First-principles data

tetragonal Ba2SrSc2O6 (I4/mmm, No. 139) by r2SCAN => bulk over shear modulus 2.00, longitudinal sound speed 5.84 km/s, transverse sound speed 3.20 km/s, mean sound speed 3.56 km/s, Debye temperature 421 K, minimum lattice thermal conductivity 1.1 W/(m K)
tetragonal Mg2Rh5GaB2 (P4/mbm, No. 127) by r2SCAN (remark: metallic, and in good metals electrons carry most of the heat) => bulk over shear modulus 2.00, longitudinal sound speed 6.23 km/s, transverse sound speed 3.41 km/s, mean sound speed 3.80 km/s, Debye temperature 486 K, minimum lattice thermal conductivity 1.3 W/(m K)